Simulation summary

crystal  space group  experiment  theory  result
hexagonal Ni$_{3}$SiY$_{2}$  #194  -  r²SCAN  energy above hull (E$_{hull}$) 26 meV atom⁻¹; cohesive energy of the solid 5.06 eV/atom; density of states at the Fermi level 0.52 per eV per atom; band value of the electronic specific heat coefficient 7.44 mJ/(mol K²); ρ 6.83 g/cc
rhombohedral Ag$_{3}$Pd$_{3}$Pt  #148  -  r²SCAN  energy above hull (E$_{hull}$) 35 meV atom⁻¹; cohesive energy of the solid 3.84 eV/atom; density of states at the Fermi level 0.69 per eV per atom; band value of the electronic specific heat coefficient 11.48 mJ/(mol K²); ρ 12.52 g/cc; ΔE$_{f}$ with SOC -0.037 eV/atom
V2CrAs4  C2/m  -  r²SCAN  energy above hull (E$_{hull}$) 121 meV atom⁻¹; cohesive energy of the solid 3.85 eV/atom; density of states at the Fermi level 0.42 per eV per atom; band value of the electronic specific heat coefficient 7.00 mJ/(mol K²); ρ 6.19 g/cc
TiNiSn  Pnma  TiNiSn (AgAsMg type, F-43m): density = 7.14 g/cm³ (powder, X-ray density)  r²SCAN  energy above hull (E$_{hull}$) 232 meV atom⁻¹; cohesive energy of the solid 4.55 eV/atom; density of states at the Fermi level 0.69 per eV per atom; band value of the electronic specific heat coefficient 4.92 mJ/(mol K²); ρ 7.56 g/cc; ΔE$_{f}$ with SOC -0.349 eV/atom